Computed values

Ti2Ge3Si in C2221
functional: r2SCAN
permittivity at 633 nm (ε1): 6.3
permittivity at 633 nm (ε2): 22

K2AgOBr in P4/mmm
functional: GAM
lowest optical phonon at the zone centre (negative if imaginary): 45.30 cm⁻¹
mean electronic relative permittivity: 3.398
long-wavelength refractive index (mean over directions): 1.843
birefringence (extraordinary less ordinary index): 0.232

Ac₂MnSnO₆ in C2/m, No. 12
functional: r²SCAN+U shifted to the HSE06 gap
refractive index at long wavelengths: 2.05
electronic permittivity: 4.20
refractive index at 589 nm: 2.09
birefringence at long wavelengths: 0.034
birefringence at 589 nm: 0.037
Abbe number: 34

IrPd₃Al₄ in R3, No. 146
functional: LDA
density of states within about 0.4 eV of the Fermi level: 0.382 states/eV per atom